Simulation summary

r2SCAN shifted to the HSE06 gap predicts that TlSn2(PO4)3 in R-3c has an absorption threshold for vertical transitions at α = 1 μm⁻¹ of 5.58 eV, a calculated offset of the absorption onset above the band gap of 0.54 eV, an absorption threshold for vertical transitions at α = 10 μm⁻¹ of 6.49 eV, a 589 nm absorption coefficient due to k-conserving transitions of 0.00 per μm and a maximum theoretical PV efficiency for a 0.5-micrometer-thick absorber (direct absorption only) of 0.0 %. r2SCAN meta-GGA predicts that β-Mn3Al9Si has a vibrational free energy at 50 K of 48 meV/atom, a vibrational free energy at 100 K of 47 meV/atom, a vibrational free energy at 200 K of 37 meV/atom, a vibrational free energy at 298 K of 19 meV/atom, a vibrational free energy at 600 K of -79 meV/atom and a vibrational free energy at 1000 K of -266 meV/atom. r2SCAN+rVV10 gives Hf3N4 in Pnma an energy relative to competing phases of -90 meV/atom. r2SCAN+U shifted to the HSE06 gap gives Na2CoF4 in Pbam a n (E ∥ a, λ = 589 nm) of 1.42, a refractive index along the b axis at 589 nm of 1.43 and an index of refraction for c-polarized light (589 nm) of 1.44. r2SCAN+rVV10 and r2SCAN gives BaLaCuSe3 in Pnma a centre of the most intense infrared absorption band of 143 cm-1, an intensity of the strongest infrared line of 286 km/mol, an IR intensity summed over all modes of 1208 km/mol and a highest longitudinal-optic (LO) polar mode frequency of 216 cm-1. r2SCAN's bands fitted to HSE06's (with spin-orbit coupling) gives half-Heusler TaFeSb an electronic band gap used (HSE06 hybrid functional, spin-orbit effects included) of 1.57 eV. DFT (PBEsol) gives LuSc3S4F4 in I4mm (+2.25% biaxial strain in the (110) plane, other dimensions held) a lowest Γ-point phonon frequency excluding acoustic modes (imaginary reported as negative) of 54.55 cm-1. r2SCAN meta-GGA gives ZnPt3O6 in Cmmm a r2SCAN Boltzmann-transport lattice thermal conductivity κ_l along the best-conducting direction at 300 K of 27.67 W m-1 K-1. r2SCAN+rVV10 predicts that Tl2Y2Te3Se in P3m1 has a formation energy per atom of -1.32 eV/atom. r2SCAN meta-GGA predicts that Na3Fe2S4 in Pnma has a single-crystal elastic constant C11 of 54.6 GPa, a single-crystal elastic constant C12 of 11.2 GPa, a single-crystal elastic constant C13 of 13.0 GPa, a single-crystal elastic constant C22 of 64.9 GPa, a single-crystal elastic constant C23 of 15.8 GPa and a single-crystal elastic constant C33 of 43.7 GPa. r2SCAN+rVV10 gives amorphous Al0.5Si0.5O1.57N0.12 (remark: a learned potential made the glass; this method failed its lab check; its conductivities tend to be low) a κ_AF(300 K) of 1.11 W m-1 K-1 and a D_th at 300 K of 0.538 mm²/s. G0W0@HSE06 (with r2SCAN's spin-orbit coupling added) gives Bi2Ge2S5 in P-3m1 (start: HSE06) a spin-orbit-corrected minimum direct gap from HSE06-based G₀W₀ of 0.90 eV and a difference between the lowest direct and fundamental band gaps (E_dir − E_g) from G₀W₀ on top of HSE06, including SOC of 0.08 eV. HSE06 hybrid DFT gives MgS in P63mc a calculated direct band gap of 4.559 eV. r2SCAN meta-GGA gives Li3InF6 in P21/c a valence-band separation E_v1 − E_v2 of 0.00 eV. r2SCAN meta-GGA gives CaRhAu in Imma a resistivity–mean free path product along the worst axis of 15.1 ×10⁻¹⁶ Ω m². DFT (PBEsol) gives AgAu5P in P4/mmm a lowest Γ-point phonon frequency excluding acoustic modes (imaginary reported as negative) of 54.02 cm-1.